DFT results

Q: What does r2SCAN give for Y2Ni6B (space group R-3m)?
A: The shortest Ni–B distance is 2.04 angstrom and the shortest Y–Ni distance is 2.70 angstrom.